Computed values

Crystal; Space group; Theory; Result
O11SrTa4; P6_322; r2SCAN; "Frohlich coupling strength for holes 5.19; polaron binding energy for holes 447 meV; effective LO phonon energy ħω_LO 79 meV"
LiUO2(PO4)·4H2O; P4/n; r²SCAN+rVV10 and r²SCAN; "Frohlich coupling strength for holes 11.7; effective LO phonon energy ħω_LO 60 meV"
Mg2N2Sr; P-3m1; r2SCAN; "Frohlich coupling strength for holes 2.37; polaron binding energy for holes 144 meV; effective LO phonon energy ħω_LO 59 meV"
FePtSn2Ta2; I-42d; r2SCAN; "Frohlich coupling strength for holes 0.512; polaron binding energy for holes 17 meV; effective LO phonon energy ħω_LO 32 meV"
F4In2Mg; C2/c; r2SCAN; "Frohlich coupling strength for holes 3.38; polaron binding energy for holes 120 meV; effective LO phonon energy ħω_LO 33 meV"
Ca3O10SeTe2; P2_1; r2SCAN; "Frohlich coupling strength for holes 7.65; effective LO phonon energy ħω_LO 46 meV"
2H-BaNiO3; -; r²SCAN+U; "Frohlich coupling strength for holes 7.01; effective LO phonon energy ħω_LO 26 meV"
K2HgSnSe4; I-42m; r²SCAN+rVV10 and r²SCAN; "Frohlich coupling strength for holes 2.07; polaron binding energy for holes 42 meV; effective mass of the hole polaron 1.5 m₀; effective LO phonon energy ħω_LO 19 meV"
Sn2O(C4O4)·H2O; C2/m; r²SCAN+rVV10 and r²SCAN; "Frohlich coupling strength for holes 3.05; polaron binding energy for holes 126 meV; effective mass of the hole polaron 1.5 m₀; effective LO phonon energy ħω_LO 40 meV"
moissanite-6H (CSi); -; r2SCAN; "Frohlich coupling strength for holes 0.597; polaron binding energy for holes 73 meV; effective mass of the hole polaron 1.3 m₀; effective LO phonon energy ħω_LO 121 meV"
O4TiZn2; Fd-3m; r2SCAN; "Frohlich coupling strength for holes 2.58; polaron binding energy for holes 196 meV; effective mass of the hole polaron 2.8 m₀; effective LO phonon energy ħω_LO 73 meV"
BaGe6N8; Imm2; r2SCAN; "Frohlich coupling strength for holes 3.00; polaron binding energy for holes 147 meV; effective mass of the hole polaron 3.5 m₀; effective LO phonon energy ħω_LO 47 meV"